Simulation summary

With r2SCAN, we obtain for Ba₂Au₄AlGe₃ [P4̄m2, tetragonal] a Ba 5d PDOS at EF (states/eV/Ba atom) of 0.47, an Au 5d PDOS at EF (states/eV/Au atom) of 0.12, an Al 3p PDOS at EF (states/eV/Al atom) of 0.50, a Ge 4s PDOS at EF (states/eV/Ge atom) of 0.048 and a Ge 4p PDOS at EF (states/eV/Ge atom) of 0.52. Calculations on MnGeO₄ [Cmmm, orthorhombic] (calculated at 600 K) with r²SCAN+U yield a grain-interior phonon thermal conductivity parallel to a at 100 nm grain size of 12 W m-1 K-1, an intragrain lattice thermal conductivity along b for a grain size of 100 nm of 10 W m-1 K-1 and a phonon thermal conductivity in the c direction inside one 100 nm grain of 20 W m-1 K-1. With HSE06, we obtain for the ZnSnSb₂ (110)/CdTe (110) interface (remark: not checked against measurements) a valence-band edge of the film above that of the substrate of 0.82 eV and a conduction-band edge of the film above that of the substrate of -0.11 eV. Calculations on SrPTe₃ [P2₁/c, monoclinic] with r²SCAN+rVV10 with HSE06 band edges yield an EC − EF at the n-type dopability limit of 0.30 eV. With r²SCAN+U, we obtain for beta-NaTiP₂O₇ an effective density of states for holes at T = 300 K of 6.2e+20 cm⁻³, a VB1–VB2 splitting in the spin channel of the VBM of 0.00 eV and an energy separation between the spin-up and spin-down valence-band maxima of 2.69 eV. Calculations on Se vacancy in HgInAsSe [R3m] (in the growth that favours it most) with r²SCAN+rVV10 with HSE06 band edges (remark: further charges may be stable) yield a ΔEf(q = +2) with the Fermi energy at the VBM of 0.59 eV, a ΔEf(q = +1) with the Fermi energy at the VBM of 0.79 eV and a ΔEf(q = 0) with the Fermi energy at the VBM of 0.99 eV. With r²SCAN+rVV10, we obtain for CuInTiTe₃ [P2₁/m, monoclinic] a reflectance (λ = 450 nm) of 42 %, a reflectance (λ = 550 nm) of 46 %, a reflectance (λ = 633 nm) of 49 % and a reflectance (λ = 650 nm) of 49 %. Calculations on CoBiSb [Pmn2₁, orthorhombic] with r2SCAN yield an unscreened free-electron (Drude) plasma energy of 3.26 eV, a lowest unscreened intraband plasma energy over electric-field directions of 2.40 eV, a lowest-energy plasmon of 16.85 eV, an αs (opaque sample) of 45 %, a visible light transmittance of a 10 nm film of 14 % and a hyperbolic window width of 0.19 eV.